First-principles data

Compound; Symmetry; System; Theory; Remark; Result
Si(111)/WB2 interface; -; -; r2SCAN with HSE06 band edges; this method failed its lab check; "n-type Schottky barrier 0.62 eV; p-type Schottky barrier 0.50 eV"
MoFe2ZnN; P4/mmm; -; r²SCAN; -; "main component V_zz of the EFG tensor at Mo -12.5 ×10²¹ V/m²; η of the EFG at Mo 0.00; magnitude of C_Q(Mo) 6.64 MHz; highest NQR transition frequency for Mo 1.99 MHz; main component V_zz of the EFG tensor at Fe 5.83 ×10²¹ V/m²; η of the EFG at Fe 0.50"
BaGaAlO4; C2; -; r²SCAN; signs depend on the cell's orientation; "electro-optical coefficient r32 -2.27 pm/V; electro-optical coefficient r43 -1.93 pm/V; electro-optical coefficient r61 1.18 pm/V; electro-optical coefficient r22 -1.13 pm/V; electro-optical coefficient r52 0.91 pm/V; electro-optical coefficient r41 0.87 pm/V"
dibarium silicide; Pnma; evaluated at temperature T = 300 K; r²SCAN; -; "cubic anharmonic force as a percentage of the harmonic force at classical thermal displacements 20; % of heat-carrying phonon scattering from 4ph processes 11; percentage of κ_lat carried by phonon coherences 10"
AgCuZnSiTe4; I-4; -; r²SCAN; -; electron effective mass 0.08 mₑ
Ga3Pu(BO3)4; C2; -; r²SCAN; -; "minimum B–O interatomic distance 1.36 Å; minimum Ga–O interatomic distance 1.92 Å; minimum Pu–O interatomic distance 2.37 Å"
lanthanum calcium borate; C2; hole-type charge carriers; r2SCAN + SOC; The holes are so heavy that they may hop rather than move in bands, which the calculation assumes; "peak τ-scaled power factor σS²/τ at 600 K 4.2 ×10¹⁰ W/(m K² s); peak τ-scaled power factor σS²/τ at 900 K 5.0 ×10¹⁰ W/(m K² s)"
KLi2VO4; I-42m; -; HSE; -; "D_calc 2.774 g/cm3; ⟨d_NN⟩ 1.910 Å; lattice parameter a 5.299 Å; unit cell dimension c 7.160 Å; average distance from the Li site to its 4 nearest neighbors 2.090 Å"
Ca2AlGeP; P2_1/m; evaluated at temperature T = 600 K; r²SCAN; -; "phonon frequency at 50% of cumulative κ_lat (grain size 100 nm) 72 cm⁻¹; phonon frequency at 90% of cumulative κ_lat (grain size 100 nm) 201 cm⁻¹"
RbGe3As3; Pnma; selenium incorporated on the arsenic sublattice, Wyckoff 4c, x = 0.12, y = 0.25, z = 0.42, in the chemical potential limit that most favors the defect; r2SCAN+rVV10 with HSE06 band edges; -; "defect formation energy ΔH_D,q (q = +1, E_F = E_V) 0.51 eV; defect formation energy ΔH_D,q (q = 0, E_F = E_V) 1.39 eV; defect formation energy ΔH_D,q (q = -1, E_F = E_V) 2.05 eV"
MgZrPt; Pnma; -; r²SCAN; -; "average net Bader charge per Mg atom 1.53 e; average net Bader charge per Zr atom 1.54 e; average net Bader charge per Pt atom -3.07 e"
Ca4Pd2Au3; P-3m1; -; r²SCAN; -; formation enthalpy -0.7 eV per atom